AgSO3 (P21/m) / PBEsol / unit cell volume: 246.4 Å³ / number of formula units Z: 4
ZrTiO4 (C2/m) / PET-OMAD-S (machine-learned potential) / unit cell volume (24 atoms): 304.8 Å³
K2Al2O3F2 (C2/m) / r2SCAN / unit cell volume: 557.6 Å³ / number of formula units Z: 4 / volume per atom: 15.49 Å³
UMo13P9 (P-6m2) / r2SCAN / unit cell volume: 336.7 Å³ / number of atoms in the cell: 23 / volume per atom: 14.64 Å³
Co4IrNiAl2 (Cmmm) / MACE-MPA-0 (machine-learned potential) / conventional cell volume: 192.1 Å³ / number of formula units Z: 2
TaAu$_{6}$Al intermetallic (P4/mmm) / AM05 / unit cell volume (Z = 1): 135.2 Å³
V$_{4}$SbSe$_{8}$ (I-4m2) / r2SCAN / unit-cell volume: 597.0 Å³ / number of atoms in the cell: 26
In$_{4}$AlP$_{2}$As$_{3}$ (I-4m2) / PET-MAD-S 1.6 (machine-learned potential) / unit-cell volume: 523.1 Å³ / number of atoms in the cell: 20
C$_{6}$H$_{6}$BrNO (P2$_{1}$) / HSE06+D3(BJ) / cell volume: 322.4 Å³ / number of atoms in the cell: 30 / volume per atom: 10.75 Å³
GeV$_{3}$O$_{9}$ (Cc) / r2SCAN+U / cell volume V: 757.1 Å³ / number of atoms in the cell: 52
indium aluminum gallium oxide In$_{4}$Al$_{3}$GaO$_{12}$ (P-1) / r2SCAN+rVV10 / conventional cell volume: 197.9 Å³ / number of formula units Z: 1 / volume per atom: 9.896 Å³
α-quartz GeO2 (P3221) / PBEsol / conventional cell volume (Z = 3): 122.0 Å³
Sc$_{2}$Tc$_{3}$Ga intermetallic (P6$_{3}$/mmc) / PBEsol / volume of the conventional unit cell: 196.3 Å³ / number of formula units Z: 2
YCo$_{2}$In intermetallic (Pmma) / r2SCAN / cell volume: 145.3 Å³ / number of formula units Z: 2
Ti5Co (P63/mmc) / SevenNet-l3i5 (machine-learned potential) / volume of the unit cell (12 atoms): 196.4 Å³
magnesium cadmium zinc selenide Mg$_{2}$CdZnSe$_{4}$ (Cm) / r2SCAN / volume of the conventional unit cell: 416.2 Å³ / number of formula units Z: 2